Simulation summary

RuCo in Cmmm
functional: PBEsol
remark: doubtful; another spin order may be lower
total spin moment per formula unit: 2.07 μB